Computed values

hybrid DFT (HSE06) gives Er2BiTe (R-3m, No. 166) (remark: another spin order may be lower) a total spin moment of 6.06 μB per formula unit. DFT (r2SCAN) predicts that TiCo4Pt (F-43m, No. 216) (remark: doubtful) has a total magnetic moment per formula unit of 6.43 μB. r2SCAN+rVV10 gives YTh2H6 (I4/mmm, No. 139) a net magnetic moment of 0.00 μB/formula unit. r2SCAN-L gives CuCr5Se8 (F-43m, No. 216) a total magnetic moment per formula unit of 15.00 μB. DFT (r2SCAN) gives Ta2IrSi (P4_2/n, No. 86) a net moment per formula unit of 0.00 μB. BEEF-vdW gives V2SSeTe2 (P3m1) (remark: another spin order may be lower) a magnetic moment per formula unit of 2.27 μB. DFT-PBEsol predicts that NaTl2CrCl6 (P-3m1) (remark: other calculations of this phase find no net moment) has a magnetic moment of 3.0 μB/formula unit. DFT (r2SCAN) gives Re2BeSi (P4mm) a total spin moment of 0.00 μB per formula unit. DFT (r2SCAN) predicts that CaLa2SnO6 (R-3, No. 148) has a net magnetic moment per formula unit of 0.00 μB. DFT (r2SCAN) gives Ta16B15 (Cmcm, No. 63) a total magnetic moment per formula unit of 0.00 μB. hybrid DFT (HSE06) predicts that Cs2HfCl6 (P-3m1) has a total magnetic moment of 0.00 μB per formula unit. DFT (r2SCAN) predicts that Bi12RuO20 (I23, No. 197) has a magnetic moment of 0.00 μB/formula unit. hybrid DFT (HSE06) predicts that LiMgAlH6 (P321, No. 150) has a magnetic moment of 0.00 μB/formula unit. DFT (r2SCAN) predicts that RuCo2Pt5Ni2 (P2/m, No. 10) (remark: another spin order may be lower) has a net moment of 8.54 μB per formula unit. r2SCAN+rVV10 predicts that NaMo3Se3 (P6_3/mmc, No. 194) has a magnetic moment of 0.00 μB/formula unit. vdW-DF3-opt2 predicts that dipotassium monoxide (R-3m, No. 166) has a net magnetic moment per formula unit of 0.00 μB. PBE+U predicts that Gd2V2MoCr4 (P21/c) (remark: another spin order may be lower) has a total spin moment per formula unit of 10.07 μB. DFT (r2SCAN) predicts that Li6NiSi2 (P3m1, No. 156) has a total magnetic moment per formula unit of 0.00 μB. hybrid DFT (HSE06) predicts that barium tellurite (R-3, No. 148) has a total magnetic moment per formula unit of 0.00 μB. r2SCAN+U gives ferric antimonate (Pbcn, No. 60) a magnetic moment of 0.00 μB per formula unit. DFT-PBEsol gives MnFe3 (P6_3/mmc, No. 194) (remark: doubtful) a net magnetic moment of 0.47 μB/formula unit. DFT (r2SCAN) gives YAuGe (P-6m2, No. 187) a total spin moment per formula unit of 0.00 μB. DFT (r2SCAN) gives Y4O5 (C2/m, No. 12) a total spin moment of 0.00 μB/formula unit. DFT (r2SCAN) predicts that BaSr4Si2Se4 (P2_1/m, No. 11) has a total magnetic moment of 0.00 μB/formula unit. DFT (r2SCAN) gives VReCo2B2 (Pmn2_1, No. 31) a net magnetic moment per formula unit of 0.00 μB. DFT (r2SCAN) predicts that RbThAu4 (P6/mmm, No. 191) has a total magnetic moment of 0.00 μB per formula unit. DFT (r2SCAN) gives CuNi3Se8 (C2/m, No. 12) a total magnetic moment of 0.00 μB per formula unit. r2SCAN+U predicts that Ca2MgMn2O8·2H2O (P-1, No. 2) has a net moment of 0.00 μB/formula unit. DFT (r2SCAN) gives Mn3In (I4/mmm, No. 139) a magnetic moment per formula unit of 3.62 μB. r2SCAN+rVV10 gives Ba32Ga12O (P-1) a net moment of 2.28 μB per formula unit. DFT (r2SCAN) predicts that BaFe2As2 (I4/mmm) has a magnetic moment of 0.00 μB per formula unit. DFT (r2SCAN) gives Pd3Ga (Pm-3m, No. 221) a net magnetic moment per formula unit of 0.00 μB.